Calculated properties

1. BaCu$_{6}$As$_{2}$ (P4/mmm): r2SCAN+rVV10 volume of the unit cell (Z = 1) 149.6 Å³
2. ReHfSe$_{4}$ (Cmmm): DFT-r2SCAN volume of the unit cell (Z = 2) 283.6 Å³
3. Al$_{9}$O$_{3}$N$_{7}$ (R3m): DFT-r2SCAN volume of the unit cell (hexagonal axes, 57 atoms) 571.7 Å³
4. Fe$_{2}$TiSi (Cm): DFT-r2SCAN volume of the unit cell 301.9 Å³, number of atoms in the cell 24
5. MnFePt$_{2}$ (P4/mmm): DFT-PBEsol (remark: not the ground state) volume of the unit cell (Z = 1) 54.51 Å³
6. SrPbO3 (Pm-3m): MACE-MPA-0 (machine-learned potential) volume of the unit cell (5 atoms) 78.77 Å³, volume per atom 15.75 Å³
7. cubic barium ruthenium trioxide: DFT-PBEsol (remark: doubtful) volume of the unit cell (Z = 1) 62.65 Å³, volume per atom 12.53 Å³
8. Na2In2SiS6 (Cc): revTPSS volume of the unit cell (Z = 4) 1128 Å³